Calculated properties

La2RhCuAs2O2 (P-4m2) (at 300 K) was studied in r2SCAN, where its third- to second-order force ratio F_3/F_2 in percent at classical thermal displacements equals 20, its percent 4-phonon contribution to τ⁻¹ of heat-carrying phonons equals 19 and its percentage of lattice thermal conductivity from wave-like tunnelling equals 6. Within r²SCAN with HSE06 band edges, the Nb3Te/3C-SiC (110) interface (remark: this method failed its lab check) is found to have an electron Schottky barrier of 0.43 eV and a hole Schottky barrier of 1.79 eV. Within r²SCAN+U, K3Co(NO2)6 (Fm-3) is found to have a K_0 of 27 GPa. Y2TiMoO8 (yttrium titanium molybdenum oxide) (I-4) was studied in r2SCAN, where its Raman shift of the strongest line equals 882 cm^-1, its integrated intensity of the strongest Raman line as a percentage of the total equals 42, its scattering efficiency of the strongest Raman line equals 850 ×10⁻⁹ per cm per sr, its total Raman scattering efficiency S equals 2000 ×10⁻⁹ per cm per sr and its average high-frequency dielectric constant ε_∞ equals 4.61. orthorhombic tungsten(IV) oxide (Pnma) was studied in r²SCAN+U, where its VB1–VB2 splitting equals 0.00 eV. Within r²SCAN+rVV10, the (061) surface of HfZr2N (Cmc21) is found to have a specific surface energy of 2.2 J m⁻². Within r2SCAN, Pt3W on amorphous HfO2 (remark: a learned potential made the glass; this method failed a lab check: effective work function on HfO₂) is found to have an effective workfunction Φ_eff of 4.610 eV. Within r2SCAN, Er4Ni2InGe4 (C2/m) is found to have an interband imaginary permittivity ε″ at 0.5 eV of 36, an interband imaginary permittivity ε″ at 0.75 eV of 23, an interband imaginary permittivity ε″ at 1 eV of 24, an interband imaginary permittivity ε″ at 1.25 eV of 25, an interband imaginary permittivity ε″ at 1.5 eV of 22 and an interband imaginary permittivity ε″ at 2 eV of 21. Within r2SCAN, PrIr3B2 (praseodymium iridium boride) (P6/mmm) is found to have a L* value of 79, an a* (CIELAB colour) of 0.00, a colour coordinate b* of 8 and a C* of 8. Within r2SCAN, La2Pt4CuP3 (lanthanum platinum copper phosphide) (P-4m2) is found to have an average interband ε₂ between 800 and 2500 nm of 23. Within r²SCAN+rVV10, hexagonal NbN (10-11)/BaMoO4 (101) (remark: this method failed a lab check: work of separation) is found to have an ideal work of separation of 2.17 J m⁻². intermetallic NbPd2Zn (P4/mmm) was studied in r2SCAN, where its spectral position of the reflectivity minimum equals 430 nm and its R_min at the reflectivity dip equals 46 %. Cd3Hg2Zn2Te7 (cadmium mercury zinc telluride) (R3m) was studied in r2SCAN, where its average volume per atom equals 33 Å3/atom. Tl2PdBr3Cl (Amm2) was studied in r²SCAN+rVV10, where its mean atoms-in-molecules (AIM) charge on Tl equals 0.71 e, its mean atoms-in-molecules (AIM) charge on Pd equals 0.50 e, its mean atoms-in-molecules (AIM) charge on Br equals -0.46 e and its mean atoms-in-molecules (AIM) charge on Cl equals -0.56 e. Within r2SCAN, Ca4H6O (P42/nmc) is found to have a convex hull distance ΔE_hull of 33 meV per atom, an E_coh per atom of 3.39 eV atom⁻¹ and a density of 1.92 g/cm³. Within HSE06, YAg2InS4 (Imma) is found to have a calculated energy gap of 1.1 eV. intermetallic CaMg2Pt2 (I4/mmm) was studied in r2SCAN, where its bandgap calculated with spin–orbit coupling (SOC) equals 0.00 eV. Within PET-OMat-S (machine-learned potential), Ba2CoPtN (P4/mmm) (remark: not the ground state; without LO-TO splitting) is found to have a highest Γ-point phonon frequency of 775 cm^-1. Ba2ScTaS6 (P21/c) was studied in HSE06 + spin-orbit coupling, where its intrinsic thermopower at 900 K with a scattering rate proportional to the density of states equals -750 μV K⁻¹. Within r²SCAN+rVV10 shifted to the HSE06 gap, Rb3Ac3NpSe8 (rubidium actinium neptunium selenide) (R-3m) is found to have an ordinary refractive index at 589 nm of 2.27 and a RI at 589 nm (along c) of 2.09. CsCoC4O4 (I-4) was studied in r2SCAN, where its electron band mass equals 2.30 m₀. amorphous nickel-aluminum-niobium-tantalum (61 at.% Ni, 25 at.% Al, 9 at.% Nb and 5 at.% Ta) was studied in r2SCAN (remark: a learned potential made the glass; some cells are partly ordered; this method failed its lab check), where its total thermal conductivity k (100 K) equals 2.01 W m⁻¹ K⁻¹, its total thermal conductivity k (150 K) equals 2.88 W m⁻¹ K⁻¹, its total thermal conductivity k (200 K) equals 3.71 W m⁻¹ K⁻¹, its total thermal conductivity k (250 K) equals 4.52 W m⁻¹ K⁻¹, its total thermal conductivity k (400 K) equals 6.91 W m⁻¹ K⁻¹ and its total thermal conductivity k (500 K) equals 8.48 W m⁻¹ K⁻¹. silicon(IV) selenide (P-3m1) was studied in r²SCAN+D3(BJ), where its VRH shear modulus G equals 29.16 GPa, its E_Hill equals 71.34 GPa, its relative energy E_rel (reference: I-42d structure) equals 101.0 meV per atom and its ν_H equals 0.223. Within r²SCAN+rVV10, C2H12F6N2O6P2U2 (P-1) is found to have a principal component of the electric field gradient at the nitrogen site of 1.97 ×10²¹ V/m², an EFG asymmetry (N) of 0.20, a N NQCC (absolute value) of 0.975 MHz, a highest ν_NQR(N) of 0.781 MHz, a principal component of the electric field gradient at the carbon site of 3.89 ×10²¹ V/m² and an EFG asymmetry (C) of 0.40.